Q: What does r²SCAN+rVV10 give for amorphous Si42Al31B16Mg11 oxide (remark: a learned potential made the glass)?
A: The optical dielectric constant is 2.39 and the relative permittivity εr (static) is 6.32.

Q: What does r²SCAN+rVV10 give for melt-quenched amorphous Zr–La–O (27.6 at.% Zr, 6.9 at.% La and 65.5 at.% O) (remark: a learned potential made the glass)?
A: The optical dielectric constant is 4.61 and the relative permittivity εr (static) is 25.2.

Q: What does r²SCAN+rVV10 give for melt-quenched amorphous AsSbSe (atomic ratio As:Sb:Se = 11:50:39) (remark: a learned potential made the glass)?
A: The optical dielectric constant is 16.5 and the relative permittivity εr (static) is 34.9.

Q: What does r²SCAN+rVV10 give for melt-quenched amorphous Zr–La–O–N (20.2 at.% Zr, 17.2 at.% La, 55.8 at.% O and 6.9 at.% N) (remark: a learned potential made the glass)?
A: The optical dielectric constant is 4.80 and the relative permittivity εr (static) is 27.2.